DFT results

We ran PBE+D3(BJ) on MgSiPAs (R3m) and found that its conventional cell volume (hexagonal axes, 12 atoms) is 265.9 Å³.

We ran r2SCAN+rVV10 on As3 Ga7 P2 Sb2 (Cm, #8) and found that its conventional cell volume is 654.8 Å³ and its number of atoms in the cell is 28.

We ran PBEsol on Ba11 Bi14 Cd8 (C2/m, #12) and found that its conventional cell volume is 2318 Å³ and its number of atoms in the cell is 66.

We ran r2SCAN+U on U2Np3O10 (P-1) and found that its conventional cell volume is 202.5 Å³ and its number of formula units Z is 1.

We ran r2SCAN on Li7ScHf2N6 (P-31m) and found that its conventional cell volume is 149.3 Å³, its number of formula units Z is 1 and its volume per atom is 9.330 Å³.

When titanium orthosilicate (Cmmm, #65) is calculated with rigid-ion Morse (force field), the conventional cell volume is 112.4 Å³ and the number of atoms in the cell is 12.

When Al1 Co1 Ru1 Ti1 (Pmmm, #47) is calculated with HSEsol, the conventional cell volume is 50.28 Å³ and the number of atoms in the cell is 4.

When Ba2 Ce1 Fe1 O6 (Fm$\bar{3}$m, #225) is calculated with r2SCAN+U, the conventional cell volume is 584.8 Å³ and the number of formula units Z is 4.

When Ba2 In3 Zn1 (Cm, #8) is calculated with r2SCAN, the conventional cell volume (12 atoms) is 372.1 Å³ and the volume per atom is 31.01 Å³.

We ran SevenNet-l3i5 (machine-learned potential) on Al2Sc4InGaN8 (Cmmm) and found that its conventional cell volume is 346.8 Å³, its number of formula units Z is 2 and its volume per atom is 10.84 Å³.

When As1 Mg1 P1 Sn1 (I2$_1$2$_1$2$_1$, #24) is calculated with r2SCAN+rVV10, the conventional cell volume (Z = 4) is 416.3 Å³.

When N5 Zr8 (P$\bar{4}$m2, #115) is calculated with PBEsol, the conventional cell volume (Z = 1) is 189.8 Å³.